Computed values

- low quartz (SiO2), Mg-on-Si substitution paired with a C-on-O substitution: DFT-HSE06 (remark: C_O–Mg_Si(+1) may not be converged) total magnetization for charge state q = +1 1 μB
- 4H-SiC, Si-site vacancy paired with an Al-on-Si substitution: DFT-HSE06 (remark: Al_Si–v_Si can rearrange into a lower defect) total magnetization for charge state q = -2 3 μB
- monoclinic HfO2 in P2_1/c, no. 14, F interstitial defect paired with a C-on-O substitution: DFT-HSE06 (remark: C_O–F_i(+3) can rearrange into a lower defect; C_O–F_i can rearrange into a lower defect) total magnetization for charge state q = +3 0 μB
- sapphire (Al2O3), H interstitial defect paired with a F-on-O substitution: DFT-HSE06 total magnetization for charge state q = +2 0 μB, total magnetization for charge state q = 0 0 μB, total magnetization for charge state q = -2 0 μB
- ZrHfO4 in Pc, no. 7, Y-on-Zr substitution paired with a Ga-on-Hf substitution, an ordered alloy: DFT-HSE06 (remark: the host may rearrange around Ga_Hf–Y_Zr(+1)) total magnetization for charge state q = +1 1 μB
- w-AlN, Y-on-Al substitution paired with a Ga-on-Al substitution: DFT-HSE06 total magnetization for charge state q = +1 1 μB, total magnetization for charge state q = 0 0 μB
- wurtzite ZnO, Si-on-Zn substitution paired with a F-on-O substitution: DFT-HSE06 total magnetization for charge state q = +3 0 μB
- InGaZnO4 in P2/m, Si on Ga's site next to a vacancy of Ga, an ordered alloy: DFT-HSE06 (remark: the host may rearrange around Si_Ga–v_Ga(+1); Si_Ga–v_Ga can rearrange into a lower defect) total magnetization for charge state q = +1 1 μB